SrPt2Cu3 in P6/mmm, in the SrPt2Au3 lattice / PBEsol / lowest optical phonon at the zone centre (negative if imaginary): 36.59 cm⁻¹
ordered Sn0.75Ge0.25Se in Pm / LDA / lowest optical phonon at the zone centre (negative if imaginary): 32.74 cm⁻¹